Computed values

Calculations on Sc₂O (scandium oxide) (space group P3̄m1, #164) with DFT (r2SCAN) yield a d ln M/d ln V of -0.39 and a K of 111 GPa.
Calculations on ZrTi₂CuN (zirconium titanium copper nitride) (space group P4/mmm, #123) with DFT (r2SCAN) yield a d ln M/d ln V of 2.43 and a K of 167 GPa.